Calculated properties

Conduction-band electrons in PdAg2CaF6 in C2/m was studied in HSE06 + spin-orbit coupling (remark: The electrons are so heavy that they may hop rather than move in bands, which the calculation assumes), where its Seebeck coefficient at 900 K and a carrier concentration of 1e+18 cm⁻³ equals -832 uV/K, its Seebeck coefficient at 900 K and a carrier concentration of 1e+19 cm⁻³ equals -634 uV/K, its Seebeck coefficient at 900 K and a carrier concentration of 1e+20 cm⁻³ equals -435 uV/K and its Seebeck coefficient at 900 K and a carrier concentration of 1e+21 cm⁻³ equals -232 uV/K.

Within HSE, a Hf-on-Ga substitution in indium gallium zinc oxide in R3m (remark: further charges may be stable) is found to have a donor level (+/0) above E_v of 3.00 eV and a donor level (+/0) below E_c of 0.03 eV.

Within r²SCAN, Cu5Cr in Cmmm (remark: not the ground state) is found to have a ΔH_f of 0.1 eV/atom.

Al4Pt3IrSr2 in P-4m2 was studied in PBEsol + spin-orbit coupling, where its electron-phonon coupling strength equals 0.34, its partial λ of the lowest three phonon branches relative to λ_tot equals 32 %, its T_c equals 0.00 K, its anisotropic superconducting transition temperature equals 0.00 K, its electronic heat capacity coefficient renormalised by electron-phonon coupling equals 15 mJ/(K² mol of formula units) and its N_↑(E_F) + N_↓(E_F) equals 0.48 per eV per atom.

Sr2NiRhO6 in I4/m was studied in r²SCAN+U, where its mean atomic volume equals 12 Å^3/atom.

AgY2AsTe2 in I-4m2 (on the lattice of AgIn2AsTe2) was studied in r²SCAN (remark: without LO-TO splitting), where its highest-frequency Γ mode without LO–TO splitting equals 236 cm-1.

Within GGA-PBEsol, a (11-20) slab of AlV2N in P6_3/mmc (film 5.7 angstroms in thickness) is found to have a near-Fermi-level density of states (DOS, window half-width ≈ 0.2 eV) of 0.969 states/eV per atom.

Cd2CuV in P4/mmm (cell parameters taken from VCuGa2) was studied in r²SCAN, where its total magnetic moment per atom equals 0.5 Bohr magnetons per atom.